## triclinic Ba₂PdMoTe₄ in P1̄
r2SCAN results
volume of the conventional unit cell (Z = 6): 1605 Å³
volume per atom: 33.44 Å³

## hexagonal Al₅C₃N in P6₃/mmc
r2SCAN+rVV10 results
volume of the conventional unit cell: 198.9 Å³
number of atoms in the cell: 18

## BaSrZr2O6 in Imm2
SevenNet-l3i5+D3(BJ) (machine-learned potential) results
volume of the conventional unit cell (20 atoms): 292.5 Å³

## rhombohedral LaAlO₃ in R3̄
RPBE results
volume of the conventional unit cell (hexagonal axes, 30 atoms): 392.8 Å³

## KFe(CN)2 in Cm
r2SCAN results
volume of the conventional unit cell (12 atoms): 202.3 Å³
volume per atom: 16.86 Å³

## hexagonal Ti₂CS in P6₃/mmc
optB86b-vdW results
volume of the conventional unit cell: 98.64 Å³
number of atoms in the cell: 8
volume per atom: 12.33 Å³

## Ca(OH)2 in P-3m1
PET-MAD (a learned potential that was trained on r2SCAN), at its own relaxed structure and not DFT's results
volume of the conventional unit cell: 54.05 Å³
number of atoms in the cell: 5

## monoclinic SnGeSi₆ in Pm
GFN1-xTB (tight binding) results
volume of the conventional unit cell: 186.1 Å³
number of formula units Z: 1

## tetragonal ordered AlP₀.₈Sb₀.₂ in I4̄
PBEsol results
volume of the conventional unit cell (20 atoms): 438.4 Å³

## monoclinic ordered Sc₀.₅In₀.₅N in C2/m
PBEsol results
volume of the conventional unit cell: 285.3 Å³
number of atoms in the cell: 24

## orthorhombic IrAgCuIn in Pmmm
SevenNet-0 (machine-learned potential) results
volume of the conventional unit cell (4 atoms): 64.94 Å³

## SrBi in Cmcm
MACE-MPA-0 (machine-learned potential) results
remark: doubtful: it relaxed to a cell whose proportions differ from the given one's by over 8%
volume of the conventional unit cell (8 atoms): 310.5 Å³

## rhombohedral La₂CaTiO₆ in R3̄
PBEsol results
volume of the conventional unit cell (hexagonal axes): 401.9 Å³
number of atoms in the cell: 30

## tetragonal In₂Mg in I4/mcm
HSEsol results
volume of the conventional unit cell: 292.0 Å³
number of formula units Z: 4

## TiNbO4 in Cmmm
PBEsol results
volume of the conventional unit cell: 132.1 Å³
number of formula units Z: 2
volume per atom: 11.01 Å³

## cubic Na₁₁Bi₄ in P4̄3m
r2SCAN results
volume of the conventional unit cell: 445.9 Å³
number of formula units Z: 1
volume per atom: 29.73 Å³

## A15 Zr₃Au
LDA results
volume of the conventional unit cell (Z = 2): 157.6 Å³

## RhCo3 in P-6m2
PBEsol results
volume of the conventional unit cell: 45.23 Å³
number of formula units Z: 1

## B2 RhAl in Pm3̄m
OFR2 results
volume of the conventional unit cell (2 atoms): 26.22 Å³

## alpha-TeO₂
r2SCAN results
volume of the conventional unit cell (Z = 4): 180.5 Å³

## trigonal CsZr₂F₉ in P321
PBE results
volume of the conventional unit cell (Z = 1): 272.4 Å³
volume per atom: 22.70 Å³

## hexagonal Ti₅AlGe₃ in P6₃/mcm
r2SCAN results
volume of the conventional unit cell (18 atoms): 281.9 Å³

## tetragonal CuGa₃P₂Se₂ in P4̄m2
r2SCAN results
volume of the conventional unit cell: 168.1 Å³
number of formula units Z: 1

## Ga5As3Sb2 in Imm2
PBEsol results
volume of the conventional unit cell: 498.0 Å³
number of formula units Z: 2

## La2FeO2S2 in Pccm
r2SCAN results
volume of the conventional unit cell (Z = 2): 274.5 Å³
volume per atom: 19.61 Å³

## MgNi2Ga2 in P4/mbm
r2SCAN results
volume of the conventional unit cell (Z = 2): 134.7 Å³

## chalcopyrite ZnSnN₂ in I4̄2d
r2SCAN results
volume of the conventional unit cell (Z = 4): 215.6 Å³
volume per atom: 13.48 Å³

## monoclinic FeNi₂P₂ in C2/m
r2SCAN results
volume of the conventional unit cell (Z = 2): 122.0 Å³

## hexagonal TaNb₂C₃ in P6₃/mcm
r2SCAN results
volume of the conventional unit cell: 268.1 Å³
number of atoms in the cell: 24

## orthorhombic TaW₂N₅ in Pca2₁
r2SCAN results
volume of the conventional unit cell (Z = 4): 358.1 Å³

## trigonal ZnSnSe in P3m1
PET-MAD-S 1.6 (machine-learned potential) results
volume of the conventional unit cell (Z = 1): 67.28 Å³
volume per atom: 22.43 Å³

## rhombohedral Ca₂AgN in R3̄m
r2SCAN results
volume of the conventional unit cell (hexagonal axes): 247.9 Å³
number of atoms in the cell: 12